DFT results

Calculations on P63/mmc Zr2N2S(0001) on Pm-3m Na3OCl(100) with r2SCAN+rVV10 with HSE06 band edges yield a VBO (film − the substrate) of 1.99 eV and a CBO (film − the substrate) of -0.24 eV.
Calculations on La$_2$IrSn$_4$ (Amm2) with DFT-r2SCAN yield an average interband dielectric loss factor ε″ over the 800–2500 nm band of 24.
With HSE06+SOC, we obtain for SrCuNb$_2$O$_6$F (I$\bar{4}$m2) an intrinsic σ/τ at 900 K of 0.0093 ×10¹⁸ per Ω m s.
Calculations on Ti2Zn3Sn (Pm) with DFT-r2SCAN yield an average volume per atom of 16.3 Å3/atom.
Calculations on ordered ZnGeAs$_{0.5}$P$_{1.5}$ (C2) with DFT-r2SCAN yield an average partial charge on zinc by Bader partitioning of 0.64 e, an average partial charge on germanium by Bader partitioning of 0.71 e, an average partial charge on arsenic by Bader partitioning of -0.55 e and an average partial charge on phosphorus by Bader partitioning of -0.71 e.
Calculations on HfZr5C2P2 (Amm2) with PET-OMAD-S (machine-learned potential) yield an average volume per atom of 16.1 Å3/atom.
Calculations on ScMnFeSi$_2$ (I$\bar{4}$m2) with DFT-r2SCAN yield a log-log slope of magnetic moment versus volume of 1.51 and a bulk modulus of 134 GPa.
Calculations on ZnICl (Cmmm) with r2SCAN+rVV10 yield a m$_e$* along c of 0.19 m0, a conduction-band effective mass along b of 0.37 m0 and an electron effective mass m$_e$* along the a direction of 0.61 m0.
With HSE06+D3, we obtain for PbSn$_2$S$_6$ (P$\bar{3}$1m) a calculated energy band gap of 1.19 eV.
Calculations on the Re(0001)–monolayer PdSe$_2$ interface with r2SCAN+rVV10 with HSE06 band edges (remark: the sheet didn't stay whole; this method failed a lab check: a barrier's change between two contacts, against spectra) yield an E$_c$ − E$_F$ at the interface of 1.306 eV and an E$_F$ − E$_v$ at the interface of 0.939 eV.
With HSEsol, we obtain for K$_2$V$_4$O$_{10}$(TeO$_3$) (P1) a calculated energy band gap of 3.73 eV.
With DFT-r2SCAN, we obtain for TaPt$_2$ (I4/mmm) a shear modulus G of 81.9 GPa, an E-modulus of 223 GPa, a Poisson ratio of 0.36, a theoretical density of 19.6 g cm⁻³, a bulk modulus of 271 GPa and an elastic anisotropy index Aᵁ of 3.6.
With DFT-PBEsol, we obtain for Co$_4$Mn$_2$GaSi (P4/nmm) (2/2 superlattice) a total magnetic moment per atom of 1.13 μB/atom.
Calculations on C$_{18}$H$_{14}$AuCl$_2$PS (P$\bar{1}$) with r2SCAN+rVV10 yield an avg. Bader vol. (Au) of 20.9 Å^3, an avg. Bader vol. (C) of 11.5 Å^3, an avg. Bader vol. (P) of 7.0 Å^3, an avg. Bader vol. (H) of 6.4 Å^3, an avg. Bader vol. (S) of 28.2 Å^3 and an avg. Bader vol. (Cl) of 32.8 Å^3.
With r2SCAN+rVV10, we obtain for KTlO (C2/m) (at 300 K) a phonon frequency below which 50% of the heat is carried for a grain size of 100 nm of 39 1/cm and a phonon frequency below which 90% of the heat is carried for a grain size of 100 nm of 123 1/cm.
With DFT-HSE06, we obtain for MnVF$_5$ (C2/c) a calculated minimum direct energy gap of 3.45 eV.
Calculations on BaMgSn (P4/nmm) with DFT-HSE06 yield a calculated band gap with SOC of 0.00 eV.
With DFT-r2SCAN, we obtain for a (110)-oriented surface of beta-CoGa (CoGa-terminated, with CoGa beneath) a γ$_{surf}$ of 1.60 J/m2.
Calculations on Ba2ZrGeO6 (Fm-3m) with DFT-r2SCAN yield a shear modulus G of 107 GPa, an E-modulus of 266 GPa, a Poisson ratio of 0.25, a theoretical density of 6.71 g cm⁻³, a bulk modulus of 175 GPa and an elastic anisotropy index Aᵁ of 0.10.
With DFT-r2SCAN, we obtain for Pd$_2$CuZn$_3$Al$_3$ (P$\bar{6}$2m) a number of 3p electrons per aluminum atom in filled states of 2.7 and a centroid of the occupied Al 3p PDOS (E$_F$ = 0) of -4.06 eV.
With r2SCAN+SOC, we obtain for conduction-band electrons in Sc$_2$SnTe$_4$ (C2/m) (remark: The undoped crystal's own electrons and holes change the coefficient by 10 μV/K or more up to 10¹⁹ per cm³ at 300 K, up to 10²⁰ at 600 K and up to 10²⁰ at 900 K, and the second set's often at heavier doping and lower temperature too. Those values hang on the gap, and on giving electrons and holes the same relaxation time. r2SCAN usually makes a gap too narrow. HSE06 gives these bands a gap of 0.27 eV) a Seebeck coefficient α for a doping density of 1e+18/cm³ at room temperature of -90 uV/K, a Seebeck coefficient α for a doping density of 1e+19/cm³ at room temperature of -166 uV/K, a Seebeck coefficient α for a doping density of 1e+20/cm³ at room temperature of -128 uV/K and a Seebeck coefficient α for a doping density of 1e+21/cm³ at room temperature of -36 uV/K.
With r2SCAN+U, we obtain for V$_2$O$_3$F$_3$ (C2) an energy separation to the next valence band of the same spin of 0.00 eV.
With HSE06+D3, we obtain for Al$_2$CO$_5$ (P$\bar{1}$) a calculated energy band gap of 7.33 eV.
With DFT-HSE06, we obtain for Ti2Te (P63/mmc) a lowest optical phonon frequency at Γ (imaginary shown as negative) of 80.07 1/cm.
Calculations on SmMnO$_3$ (Pnma) (temp. 300 K) with r2SCAN+U yield a cubic force at classical thermal amplitudes (% of harmonic) of 15, a Γ$_{4ph}$ as a percentage of Γ$_{total}$ for heat-carrying phonons of 4 and a percentage contribution of tunneling to thermal conductivity of 6.
With r2SCAN+rVV10, we obtain for Ba$_2$In$_2$Bi$_2$Sb (C2/m) a Ba 5d contribution to N(E$_F$) in states per eV per Ba atom of 0.15, an In 5s contribution to N(E$_F$) in states per eV per In atom of 0.076, an In 5p contribution to N(E$_F$) in states per eV per In atom of 0.24, a Bi 6s contribution to N(E$_F$) in states per eV per Bi atom of 0.037, a Bi 6p contribution to N(E$_F$) in states per eV per Bi atom of 0.39 and a Sb 5s contribution to N(E$_F$) in states per eV per Sb atom of 0.005.
With PET-OMAD-S (machine-learned potential), we obtain for NbMoN (P4/nmm) a formation enthalpy of -0.90 eV/atom.
Calculations on the point defect Fe$_\text{Al}$ in ordered ZrIn$_{0.5}$Al$_{0.5}$ (I4/mmm) (1/8 substitution) with DFT-HSE06 yield a DOS near E$_F$ (about ±0.4 eV) of 0.554 states/eV per atom, a DOS spin polarization near E$_F$ of 0.26 % and a largest on-site spin moment of 3.208 Bohr magnetons.
With DFT-HSE06, we obtain for Co$_6$OF$_{11}$ (Amm2) a calculated energy band gap of 2.38 eV.
Calculations on VNi$_4$Pt$_3$ (I4/mmm) with DFT-r2SCAN yield a real part of the relative permittivity at 633 nm of -16 and a dielectric loss factor ε″ at 633 nm wavelength of 31.
With DFT-r2SCAN, we obtain for V$_6$FePt (Pm$\bar{3}$) a log-log slope of magnetic moment versus volume of 3.41 and a bulk modulus of 212 GPa.
With DFT-r2SCAN, we obtain for PdSn (Pnma) a Pd root mean square displacement (1D RMSD) at 0 K of 0.039 angstrom and a Sn root mean square displacement (1D RMSD) at 0 K of 0.037 angstrom.